Q: What does PBEsol+DMFT give for MoBr4 (C2/m) (+1.6% uniaxial strain along [001], other dimensions held)?
A: The Sommerfeld parameter γ is 24.715 mJ/(mol K²).

Q: What does PBEsol+DMFT give for Sc5CoGa4 (P4/mmm)?
A: The Sommerfeld parameter γ is 17.60 mJ/(mol K²).

Q: What does PBEsol give for cubic Ag<sub>2</sub>LiGe (Fm-3m)?
A: The lowest zone-center optical phonon frequency (negative if imaginary) is 96.14 cm^-1, the directionally averaged linear coefficient of thermal expansion (CTE) at 300 K is 23.29 10⁻⁶/K, the average Grüneisen parameter at 300 K is 2.248, the constant-pressure heat capacity at 300 K is 98.68 J/(mol K) and the entropy (298.15 K) is 156.92 J/(mol K).

Task: estimate the PBEsol+DMFT result for tetragonal NiAuBaAs<sub>2</sub> (I-4m2).
Answer: Sommerfeld parameter γ 10.115 mJ/(mol K²)

Task: estimate the r2SCAN result for tetragonal Sn<sub>3</sub>Pt<sub>4</sub>PdCa<sub>2</sub> (P-4m2).
Answer: convex hull distance ΔE<sub>hull</sub> 74 meV per atom, crystal binding energy relative to isolated atoms 4.84 eV per atom, density of states at the Fermi energy 0.35 per eV per atom, Sommerfeld constant without mass enhancement 8.3 mJ/(mol K²), density 10.54 g cm⁻³ and E<sub>form</sub> (SOC) -0.732 eV per atom

Q: What does r2SCAN give for rhombohedral AlLaCa (R-3m)?
A: The convex hull distance ΔE<sub>hull</sub> is 56 meV per atom, the crystal binding energy relative to isolated atoms is 3.47 eV per atom, the density of states at the Fermi energy is 0.15 per eV per atom, the Sommerfeld constant without mass enhancement is 1.02 mJ/(mol K²) and the density is 3.66 g cm⁻³.

Q: What does r2SCAN give for orthorhombic ZnPdEu (Pnma)?
A: The convex hull distance ΔE<sub>hull</sub> is 0.0 meV per atom, the crystal binding energy relative to isolated atoms is 3.24 eV per atom, the density of states at the Fermi energy is 0.57 per eV per atom, the Sommerfeld constant without mass enhancement is 4.02 mJ/(mol K²) and the density is 8.55 g cm⁻³.

Q: What does r2SCAN+rVV10 give for rhombohedral Y<sub>8</sub>Si<sub>3</sub>AsTe<sub>4</sub> (R-3m)?
A: The convex hull distance ΔE<sub>hull</sub> is 0.0 meV per atom, the crystal binding energy relative to isolated atoms is 5.34 eV per atom, the density of states at the Fermi energy is 0.17 per eV per atom, the Sommerfeld constant without mass enhancement is 6.4 mJ/(mol K²), the density is 5.29 g cm⁻³ and the E<sub>form</sub> (SOC) is -1.444 eV per atom.

Q: What does PBEsol+DMFT give for rhombohedral Cr<sub>3</sub>Te<sub>4</sub> (R-3)?
A: The Sommerfeld parameter γ is 7.035 mJ/(mol K²).

Task: estimate the r2SCAN result for orthorhombic Ca<sub>2</sub>BaGe<sub>4</sub> (Immm).
Answer: convex hull distance ΔE<sub>hull</sub> 41 meV per atom, crystal binding energy relative to isolated atoms 3.76 eV per atom, density of states at the Fermi energy 0.38 per eV per atom, Sommerfeld constant without mass enhancement 6.30 mJ/(mol K²) and density 4.61 g cm⁻³

Q: What does r2SCAN+rVV10 give for glassy 29La<sub>2</sub>O<sub>3</sub>-71TeO<sub>2</sub> (mol%) (remark: a learned potential made the glass)?
A: The S<sub>vib</sub>(300 K) is 3.10 k_B per atom and the zero-point energy is 56.8 meV per atom.

Q: What does r2SCAN give for monoclinic CoHf<sub>2</sub>Si<sub>2</sub> (C2/m)?
A: The convex hull distance ΔE<sub>hull</sub> is 0.0 meV per atom, the crystal binding energy relative to isolated atoms is 6.20 eV per atom, the density of states at the Fermi energy is 0.33 per eV per atom, the Sommerfeld constant without mass enhancement is 3.90 mJ/(mol K²), the density is 10.16 g cm⁻³ and the E<sub>form</sub> (SOC) is -0.844 eV per atom.

Q: What does r2SCAN give for orthorhombic GaNd<sub>3</sub>O<sub>6</sub> (Cmc2<sub>1</sub>)?
A: The lattice vibrational entropy at 50 K is 16 J/(mol K), the lattice vibrational entropy at 100 K is 59 J/(mol K), the lattice vibrational entropy at 200 K is 148 J/(mol K), the lattice vibrational entropy at 298 K is 222 J/(mol K), the lattice vibrational entropy at 600 K is 377 J/(mol K) and the lattice vibrational entropy at 1000 K is 500 J/(mol K).

Q: What does PBEsol+DMFT give for CrRh4 (I4/m) (-0.5% uniaxial strain along [100])?
A: The Sommerfeld parameter γ is 32.520 mJ/(mol K²).

Q: What does r2SCAN give for monoclinic PtPd<sub>3</sub>Y<sub>4</sub> (Pm)?
A: The convex hull distance ΔE<sub>hull</sub> is 0.0 meV per atom, the crystal binding energy relative to isolated atoms is 5.34 eV per atom, the density of states at the Fermi energy is 0.63 per eV per atom, the Sommerfeld constant without mass enhancement is 11.92 mJ/(mol K²), the density is 8.14 g cm⁻³ and the E<sub>form</sub> (SOC) is -1.028 eV per atom.

Task: estimate the r2SCAN result for orthorhombic Pt<sub>2</sub>ScGe (Cmcm).
Answer: convex hull distance ΔE<sub>hull</sub> 0.0 meV per atom, crystal binding energy relative to isolated atoms 5.86 eV per atom, density of states at the Fermi energy 0.28 per eV per atom, Sommerfeld constant without mass enhancement 2.60 mJ/(mol K²), density 12.67 g cm⁻³ and E<sub>form</sub> (SOC) -1.016 eV per atom

Task: estimate the PBEsol+DMFT result for tetragonal Mn<sub>3</sub>Nb<sub>2</sub>Ti (P4/mmm) (uniaxially strained by +0.5% along [100]).
Answer: Sommerfeld parameter γ 20.844 mJ/(mol K²)

Task: estimate the r2SCAN result for In (Fm-3m).
Answer: crystal binding energy relative to isolated atoms 2.40 eV per atom, density of states at the Fermi energy 0.44 per eV per atom, Sommerfeld constant without mass enhancement 1.03 mJ/(mol K²) and density 7.27 g cm⁻³
When In (A6, I4/mmm) is measured, the density is 7.31 g/cm³ (298 K). When In (I4/mmm) is measured, the cohesive energy is 2.52 eV per atom (0 K) and the Sommerfeld coefficient is 1.672 mJ/(mol K²).

Task: estimate the r2SCAN+rVV10 result for Sn2TeSe (R-3m).
Answer: crystal binding energy relative to isolated atoms 3.38 eV per atom, density of states at the Fermi energy 0.006 per eV per atom, Sommerfeld constant without mass enhancement 0.060 mJ/(mol K²), density 6.32 g cm⁻³ and E<sub>form</sub> (SOC) -0.338 eV per atom

Q: What does r2SCAN give for orthorhombic Ga<sub>2</sub>Ca<sub>5</sub>N<sub>4</sub> (Cmce)?
A: The convex hull distance ΔE<sub>hull</sub> is 0.0 meV per atom, the crystal binding energy relative to isolated atoms is 4.14 eV per atom, the density of states at the Fermi energy is 0.22 per eV per atom, the Sommerfeld constant without mass enhancement is 5.6 mJ/(mol K²) and the density is 3.43 g cm⁻³.
In the lab, Ga2Ca5N4 (phase not stated) shows a density of 3.42 g/cm³ (orthorhombic, X-ray density).

Task: estimate the r2SCAN result for orthorhombic IrFeMnGe (Pmn2<sub>1</sub>).
Answer: convex hull distance ΔE<sub>hull</sub> 128 meV per atom, crystal binding energy relative to isolated atoms 4.92 eV per atom, density of states at the Fermi energy 0.50 per eV per atom, Sommerfeld constant without mass enhancement 4.76 mJ/(mol K²), density 11.76 g cm⁻³ and E<sub>form</sub> (SOC) -0.186 eV per atom

Q: What does r2SCAN+rVV10 give for K3AsS3 (P213)?
A: The lattice vibrational entropy at 50 K is 38.5 J/(mol K), the lattice vibrational entropy at 100 K is 101.5 J/(mol K), the lattice vibrational entropy at 200 K is 196.7 J/(mol K), the lattice vibrational entropy at 298 K is 260.4 J/(mol K), the lattice vibrational entropy at 600 K is 378.7 J/(mol K) and the lattice vibrational entropy at 1000 K is 466.9 J/(mol K).

Q: What does r2SCAN give for rhombohedral Sn<sub>2</sub>V<sub>3</sub>Nb<sub>3</sub> (R32)?
A: The convex hull distance ΔE<sub>hull</sub> is 42 meV per atom, the crystal binding energy relative to isolated atoms is 5.12 eV per atom, the density of states at the Fermi energy is 0.76 per eV per atom, the Sommerfeld constant without mass enhancement is 14.32 mJ/(mol K²), the density is 8.10 g cm⁻³ and the E<sub>form</sub> (SOC) is -0.146 eV per atom.

Q: What does r2SCAN give for NaPt3B (P6/mmm)?
A: The convex hull distance ΔE<sub>hull</sub> is 0.0 meV per atom, the crystal binding energy relative to isolated atoms is 5.37 eV per atom, the density of states at the Fermi energy is 0.27 per eV per atom, the Sommerfeld constant without mass enhancement is 3.20 mJ/(mol K²), the density is 13.91 g cm⁻³ and the E<sub>form</sub> (SOC) is -0.472 eV per atom.